- WMoSTe2Se in Pmn21: PBE+D3(BJ) volume of the unit cell 257.2 Å³, number of formula units Z 2
- ordered Mg0.5Zn0.5SnO3 in R3: r²SCAN volume of the unit cell (hexagonal axes) 336.5 Å³, number of atoms in the cell 30